Calculations on intermetallic Ta₂W₃ [I4/mmm] with HSEsol yield a cell volume V (Z = 2) of 162.6 Å³ and a volume per atom of 16.26 Å³.

With PBE+D3(BJ), we obtain for In₆S₂Se₃Te₄ [Cm] a cell volume V of 871.0 Å³ and a number of atoms in the cell of 30.

Calculations on the manganese chromium oxide MnCr₂O₄ [Fd-3m] with r²SCAN+rVV10 yield a cell volume V of 590.2 Å³ and a number of atoms in the cell of 56.

With r2SCAN, we obtain for Rb4CuO4 [C2/m] a cell volume V of 362.2 Å³, a number of formula units Z of 2 and a volume per atom of 20.12 Å³.

Calculations on Ba₂CoB₂O₆ [C2/m] with HSE06 (remark: not the ground state) yield a cell volume V of 279.0 Å³, a number of atoms in the cell of 22 and a volume per atom of 12.68 Å³.

With r2SCAN, we obtain for the sodium nickel oxide Na₂NiO₃ [C2/m] a cell volume V (24 atoms) of 239.0 Å³.

Calculations on the calcium tantalum oxide Ca₄Ta₂O₉ [P6₃/m] with r2SCAN yield a cell volume V (Z = 2) of 416.0 Å³.

Calculations on Be3CdS3Se [R3m] with PBE+D3 yield a cell volume V (hexagonal axes) of 414.4 Å³, a number of formula units Z of 3 and a volume per atom of 17.27 Å³.

Calculations on Zr2Sn [I4/mmm] with HSE06 yield a cell volume V of 133.7 Å³ and a number of atoms in the cell of 6.

Calculations on the francium rhodium fluoride FrRhF₆ [R-3] with r2SCAN yield a cell volume V (hexagonal axes) of 438.0 Å³ and a number of atoms in the cell of 24.

Calculations on MnVO(AsO4) [C2/c] with r2SCAN yield a cell volume V (Z = 4) of 385.9 Å³.

Calculations on rutile TiO₂ [P4₂/mnm] with BLYP yield a cell volume V of 65.81 Å³ and a number of formula units Z of 2.

Calculations on YCoNi3Sn [P2/m] with PET-OMat-S (machine-learned potential) yield a cell volume V of 91.08 Å³, a number of formula units Z of 1 and a volume per atom of 15.18 Å³.

With PET-OMat-S (machine-learned potential), we obtain for the lanthanum ruthenium iridium boride LaRuIrB₂ [I-4m2] a cell volume V of 159.0 Å³ and a number of atoms in the cell of 10.

With HSE06+D3, we obtain for VSe [P63/mmc] a cell volume V (4 atoms) of 70.20 Å³.

With HSE06, we obtain for Sr₃Y(BO₃)₃ [R-3] a cell volume V (hexagonal axes) of 1265 Å³ and a number of formula units Z of 6.

Calculations on K3AlP2 [Ibam] with r2SCAN yield a cell volume V (24 atoms) of 693.6 Å³ and a volume per atom of 28.90 Å³.

Calculations on Mo5O14 [P-1] with r²SCAN+U yield a cell volume V (76 atoms) of 1142 Å³.

Calculations on the calcium vanadium oxide CaVO₂ [R-3m] with r²SCAN+U yield a cell volume V (hexagonal axes) of 139.3 Å³ and a number of formula units Z of 3.

Calculations on the zirconium tin nitride Zr₃Sn₃N₈ [R-3m] with WC yield a cell volume V (hexagonal axes, 42 atoms) of 573.5 Å³.

Calculations on intermetallic Au₃InSn₃ [R-3] with HSE06 yield a cell volume V (hexagonal axes, Z = 6) of 1052 Å³.

With PET-OMAD-S (machine-learned potential), we obtain for RbLiCdSeS [C222₁] a cell volume V (Z = 4) of 497.1 Å³.

Calculations on TiNbAl2 [P4/mmm] with r²SCAN+rVV10 yield a cell volume V of 65.11 Å³ and a number of atoms in the cell of 4.

Calculations on Cd4Mg2STe5 [P3m1] with PET-OMAD-S (machine-learned potential) yield a cell volume V (Z = 1) of 385.3 Å³.